compound & space group & case & theory & result & measured \\
\hline
Mg2HgZn2Se5 & I-4m2 & at 0.5 GPa & MN15-L & calculated direct band gap 1.660 eV & - \\
tetragonal MoSi$_{2}$(110)/orthorhombic MgB$_{7}$(001) stack & - & - & r²SCAN+rVV10 & d$_{min}$ (film–substrate) 2.04 Å; interface dipole potential step ΔV 0.22 eV & - \\
rutile CoF$_{2}$ & - & - & DFT-PBE & modulus of elasticity in shear (isotropic) 31.3 GPa; effective isotropic Young modulus Y 85.2 GPa; polycrystalline Poisson's ratio ν 0.360; C$_{11}$ 113 GPa; C$_{12}$ 94.8 GPa; C$_{13}$ 82.6 GPa & shear modulus = 37.71 GPa (rutile, 298 K, Hill average from single-crystal elastic constants, ultrasonic pulse), Poisson's ratio = 0.347 (rutile, 298 K, Hill average from single-crystal elastic constants, ultrasonic pulse) \\
AuLuO$_{2}$ & R-3m, #166 & - & DFT-PBEsol & static dielectric constant κ 12 & - \\
(112) Mn$_{2}$MgCa$_{2}$P$_{2}$O$_{2}$ surface & I4/mmm, #139 & - & DFT-r2SCAN & specific surface energy 1.5 J m⁻² & - \\
Al$_{2}$AuCuS$_{4}$ & I-42m, #121 & - & DFT-r2SCAN & calculated density 4.71 g cm⁻³ & - \\
BaPdAuSn2 & P4/nmm & - & DFT-r2SCAN & average QTAIM charge of Ba 1.32 e; average QTAIM charge of Pd -0.74 e; average QTAIM charge of Au -1.08 e; average QTAIM charge of Sn 0.25 e & - \\
Al$_{3}$PtCu & P2/c, #13 & superlattice with a 2 + 2 repeat & DFT-r2SCAN & heat of formation -0.7 eV atom⁻¹ & - \\